First-principles data

formula  space group  functional  formation energy [eV/atom]  experiment
tetragonal Ru₂TiGe  P4/mmm  hybrid DFT (HSE06)  -0.87  -
monoclinic Y₂ZnHfO₆  C2/m  hybrid DFT (HSE06)  -3.22  -
wurtz-stannite Cu₂MgSiSe₄  -  r2SCANh  -0.70  -
hexagonal Sc₂Pd₃Si  P6₃/mmc  DFT (r2SCAN)  -0.88  -
monoclinic Fe₂SbAs₃  Pm  DFT (r2SCAN)  -0.04  -
Rb3AgMg4Sb4  I4mm  MS-B86bl  -0.44  -
orthorhombic KLiZnP₂O₇  Pmc2₁  DFT (r2SCAN)  -2.39  -
trigonal Co₂B₆O₉F₃(NO₃)  P3  r2SCAN+U+rVV10  -2.17  -
δ-TaN  Fm3̄m  vdW-DF3-opt2  -1.06  TaN (phase not stated): formation enthalpy -252.3 kJ/mol (298 K)
rhombohedral Lu₂Co₇  R3̄m  DFT (r2SCAN)  -0.14  -
orthorhombic Sr₂PuO₄  Pbam  DFT (r2SCAN)  -3.27  -
tetragonal InGa₄N₅  I4̄  DFT (r2SCAN)  -0.51  -
triclinic Cs₃YAl₂V₈Si₁₄O₄₆  P1  r2SCAN+U+rVV10  -2.91  -
zinc-blende GeSi  -  DFT (r2SCAN)  0.01  -
tetragonal SrAg₇Au₈F₃₂  I422  PBE0  -1.33  -
tetragonal HfZnSi  I4/mmm  DFT (r2SCAN)  -0.50  -
monoclinic Zr₂TiPtSi₄  Pm  DFT (r2SCAN)  -0.70  -
monoclinic Ca₂ScHfBi₄  P2/m  r2SCAN+rVV10  -0.76  -
Fr2LiInAs2  Ibam  r2SCAN+rVV10  -0.68  -
La4Ir2I  R-3m  r2SCAN+D4  -0.98  -
hexagonal WHfS₄  P6̄m2  HSE06+D3(BJ)  -1.23  -